First-principles data

Within r2SCAN, Li2BaHfS4 (space group I-42m) is found to have a mean Bader basin volume V_Bader of Li of 4.1 Å3, a mean Bader basin volume V_Bader of Ba of 26.9 Å3, a mean Bader basin volume V_Bader of Hf of 14.3 Å3 and a mean Bader basin volume V_Bader of S of 35.7 Å3.

Within r2SCAN, Ti2VIr2CuAl2 (space group P-4m2) is found to have a mean Bader basin volume V_Bader of Ti of 9.4 Å3, a mean Bader basin volume V_Bader of V of 12.0 Å3, a mean Bader basin volume V_Bader of Ir of 27.6 Å3, a mean Bader basin volume V_Bader of Cu of 14.1 Å3 and a mean Bader basin volume V_Bader of Al of 6.6 Å3.